Computed values

ZnICl in P42/nmc, temperature: 300, bands: hse06, carriers: holes, doping: 19 by strained cells' stresses (r²SCAN+rVV10) => input longitudinal modulus for the AMSET calculation 27 GPa